[r²SCAN+U] SrCo2SbF8 [P-1]: distance to the convex hull = 281 meV per atom, DOS at EF = 0.55 per eV per atom, unrenormalized Sommerfeld coefficient γ0 = 15.5 mJ/(mol K²), ρ = 4.80 g/cm^3, formation energy per atom including spin-orbit coupling = -2.527 eV/atom
[PBEsol+DMFT] Ti-Zn-Sn compound Ti2Zn2Sn [Cmmm]: γ = 12.490 mJ/(mol K²)
[PBEsol+DMFT] MgNbGa2 [P4/mmm], on the lattice of MgZrGa2: γ = 5.720 mJ/(mol K²)
[r²SCAN] Y-Ir-Ga compound Y2Ir3Ga [P63/mmc]: distance to the convex hull = 11 meV per atom, atomization energy per atom = 6.31 eV/atom, DOS at EF = 0.43 per eV per atom, unrenormalized Sommerfeld coefficient γ0 = 6.06 mJ/(mol K²), ρ = 12.8 g/cm^3, formation energy per atom including spin-orbit coupling = -0.891 eV/atom
[PBEsol+DMFT] Cu3Au-type TiIr3, (111)-oriented surface, film thickness 11.1 Å: γ = 9.724 mJ/(mol K²)
[r²SCAN] Y7Ge3N2 [Cmmm]: distance to the convex hull = 220 meV per atom, atomization energy per atom = 5.22 eV/atom, DOS at EF = 0.47 per eV per atom, unrenormalized Sommerfeld coefficient γ0 = 13.3 mJ/(mol K²), ρ = 5.59 g/cm^3
[r²SCAN] Ta-Rh-Pd compound Ta2RhPd6 [C2/m]: distance to the convex hull = 56 meV per atom, atomization energy per atom = 5.53 eV/atom, DOS at EF = 0.50 per eV per atom, unrenormalized Sommerfeld coefficient γ0 = 10.53 mJ/(mol K²), ρ = 13.41 g/cm^3, formation energy per atom including spin-orbit coupling = -0.423 eV/atom
[r²SCAN+DMFT at 600 K with a fixed double counting] C15b ZrNi5: smaller of the magnetic-ion shares of the valence and conduction band edge states in DMFT, taken as 0 when no gap exists or a wide band sets it = 0.00 %, electronic heat capacity coefficient by DMFT = 26.88 mJ/(mol K²); vs measured: Sommerfeld coefficient 34.5 mJ/(mol K²) (AuBe5 type)
[PET-MAD, harmonic, at constant volume, on a structure that the potential relaxed and DFT didn't] copper tin phosphide CuSnP [P-3m1]: harmonic vibrational heat capacity at T = 298 K using a machine-learning force field (MLFF) = 70.8 J/(mol K)
[r²SCAN] Ca-Pt-Al compound CaPt2Al3 [P6/mmm]: distance to the convex hull = 23 meV per atom, atomization energy per atom = 5.05 eV/atom, DOS at EF = 0.41 per eV per atom, unrenormalized Sommerfeld coefficient γ0 = 5.82 mJ/(mol K²), ρ = 7.94 g/cm^3, formation energy per atom including spin-orbit coupling = -0.994 eV/atom
[r²SCAN] Ta2CuP [P21/m]: distance to the convex hull = 80 meV per atom, atomization energy per atom = 6.33 eV/atom, DOS at EF = 0.26 per eV per atom, unrenormalized Sommerfeld coefficient γ0 = 2.48 mJ/(mol K²), ρ = 13.08 g/cm^3, formation energy per atom including spin-orbit coupling = -0.538 eV/atom
[r²SCAN] Ni-Sn compound Ni7Sn8 [P2/m]: distance to the convex hull = 15 meV per atom, atomization energy per atom = 4.09 eV/atom, DOS at EF = 0.35 per eV per atom, unrenormalized Sommerfeld coefficient γ0 = 12.4 mJ/(mol K²), ρ = 8.84 g/cm^3, formation energy per atom including spin-orbit coupling = -0.178 eV/atom
[r²SCAN] Ca2NiSi2 [C2/m]: distance to the convex hull = 62 meV per atom, atomization energy per atom = 4.18 eV/atom, DOS at EF = 0.52 per eV per atom, unrenormalized Sommerfeld coefficient γ0 = 6.15 mJ/(mol K²), ρ = 3.22 g/cm^3
[r²SCAN] Zr4Ni [C2/m]: distance to the convex hull = 93 meV per atom, atomization energy per atom = 5.57 eV/atom, DOS at EF = 1.04 per eV per atom, unrenormalized Sommerfeld coefficient γ0 = 12.25 mJ/(mol K²), ρ = 6.89 g/cm^3
[r²SCAN] W-Ni-Pd compound WNi4Pd3 [I4/mmm]: distance to the convex hull = 102 meV per atom, atomization energy per atom = 4.83 eV/atom, DOS at EF = 0.67 per eV per atom, unrenormalized Sommerfeld coefficient γ0 = 12.64 mJ/(mol K²), ρ = 12.02 g/cm^3, formation energy per atom including spin-orbit coupling = 0.034 eV/atom
[r²SCAN] Sr-Ti-Pt compound SrTiPt [P4/nmm]: distance to the convex hull = 41 meV per atom, atomization energy per atom = 4.77 eV/atom, DOS at EF = 0.85 per eV per atom, unrenormalized Sommerfeld coefficient γ0 = 6.03 mJ/(mol K²), ρ = 7.34 g/cm^3, formation energy per atom including spin-orbit coupling = -0.723 eV/atom
[r²SCAN+rVV10] amorphous Si19.2Ge12.3Ca2.7O65.8 (remark: a learned potential made the glass): phonon entropy Sph (T = 300 K) = 1.97 k_B per atom, vibrational zero-point energy = 92.6 meV per atom
[r²SCAN] Mg-Co-In compound Mg3Co2In7 [C2/c]: distance to the convex hull = 36 meV per atom, atomization energy per atom = 2.66 eV/atom, DOS at EF = 0.35 per eV per atom, unrenormalized Sommerfeld coefficient γ0 = 10.0 mJ/(mol K²), ρ = 6.47 g/cm^3
[PBEsol+DMFT] Ta-Rh compound TaRh [P21/m]: γ = 3.126 mJ/(mol K²)
[r²SCAN+rVV10] potassium lithium titanium selenide KLiTiSe3 [C2/c]: vib. entropy (50 K) = 33.6 J/(mol K), vib. entropy (100 K) = 87.0 J/(mol K), vib. entropy (200 K) = 167.4 J/(mol K), vib. entropy (298 K) = 222.0 J/(mol K), vib. entropy (600 K) = 322.8 J/(mol K), vib. entropy (1000 K) = 398.4 J/(mol K)
[r²SCAN] silver platinum oxide Ag2Pt2O7 [Fd-3m]: distance to the convex hull = 12 meV per atom, atomization energy per atom = 3.77 eV/atom, DOS at EF = 0.28 per eV per atom, unrenormalized Sommerfeld coefficient γ0 = 7.3 mJ/(mol K²), ρ = 9.39 g/cm^3, formation energy per atom including spin-orbit coupling = -0.429 eV/atom
[r²SCAN+rVV10] cesium thallium lead bromide Cs2TlPbBr6 [P21/c]: distance to the convex hull = 41 meV per atom, atomization energy per atom = 2.95 eV/atom, DOS at EF = 0.28 per eV per atom, unrenormalized Sommerfeld coefficient γ0 = 6.7 mJ/(mol K²), ρ = 5.00 g/cm^3, formation energy per atom including spin-orbit coupling = -1.317 eV/atom
[r²SCAN] calcium lanthanum rhodium oxide Ca3LaRhO6 [R-3c]: constant-volume heat capacity at 50 K = 35 J/(mol K), constant-volume heat capacity at 100 K = 103 J/(mol K), constant-volume heat capacity at 200 K = 190 J/(mol K), constant-volume heat capacity at 298 K = 228 J/(mol K), constant-volume heat capacity at 600 K = 261 J/(mol K), constant-volume heat capacity at 1000 K = 270 J/(mol K)
[r²SCAN+rVV10] barium manganese scandium selenide Ba2MnScSe5 [Cmc21]: distance to the convex hull = 48 meV per atom, atomization energy per atom = 4.67 eV/atom, DOS at EF = 0.27 per eV per atom, unrenormalized Sommerfeld coefficient γ0 = 5.76 mJ/(mol K²), ρ = 5.11 g/cm^3
[GGA-PBEsol] cubic BaF2 [Fm-3m], started as C2/m: lowest zone-centre optic mode frequency (negative when imaginary) = 181.9 cm^-1, average linear CTE at 300 K = 18.18 ×10⁻⁶ K⁻¹, macroscopic Grüneisen parameter at 300 K = 1.701, isobaric heat capacity Cp at T = 300 K = 71.67 J/(mol K), 298.15 K entropy = 95.49 J/(mol K); vs measured: Grüneisen parameter 1.57 (CaF2 structure, thermodynamic), heat capacity 71.1 J/(mol K) (300.7 K), standard entropy 96.7 J/(mol K) (298.15 K)
[r²SCAN] Li-Rh-Zn compound Li3Rh2Zn [Fddd]: distance to the convex hull = 27 meV per atom, atomization energy per atom = 3.09 eV/atom, DOS at EF = 0.38 per eV per atom, unrenormalized Sommerfeld coefficient γ0 = 5.40 mJ/(mol K²), ρ = 6.06 g/cm^3
[r²SCAN+U] CuCrSbO6 [P42nm]: vib. entropy (50 K) = 4.5 J/(mol K), vib. entropy (100 K) = 26.1 J/(mol K), vib. entropy (200 K) = 86.4 J/(mol K), vib. entropy (298 K) = 144.9 J/(mol K), vib. entropy (600 K) = 276.3 J/(mol K), vib. entropy (1000 K) = 384.3 J/(mol K)
[PBEsol+DMFT] CuAl2-type iron digermanide (FeGe2): γ = 32.49 mJ/(mol K²)
[PBEsol+DMFT] PdInO2 [R-3m]: γ = 2.224 mJ/(mol K²)
[r²SCAN] CoC2N4H2 (cobalt hydrogencyanamide) [Pnnm]: constant-volume heat capacity at 50 K = 17.1 J/(mol K), constant-volume heat capacity at 100 K = 53.1 J/(mol K), constant-volume heat capacity at 200 K = 100.8 J/(mol K), constant-volume heat capacity at 298 K = 127.8 J/(mol K), constant-volume heat capacity at 600 K = 167.4 J/(mol K), constant-volume heat capacity at 1000 K = 190.8 J/(mol K)
[r²SCAN+rVV10] amorphous Si24.3B12.5O55N8.2 (remark: a learned potential made the glass; the cells have voids): phonon entropy Sph (T = 300 K) = 1.54 k_B per atom, vibrational zero-point energy = 114 meV per atom
[r²SCAN] zinc chromium tin sulfide ZnCrSnS4 [Imma]: distance to the convex hull = 99 meV per atom, atomization energy per atom = 3.61 eV/atom, DOS at EF = 0.40 per eV per atom, unrenormalized Sommerfeld coefficient γ0 = 6.58 mJ/(mol K²), ρ = 4.33 g/cm^3, formation energy per atom including spin-orbit coupling = -0.749 eV/atom